DFT results

When NaLaTi2O6 in Pmn21 is calculated with r2SCAN, the Wulff shape flatness is 1.04 and the average surface energy γ_avg of the Wulff particle is 1.13 J/m².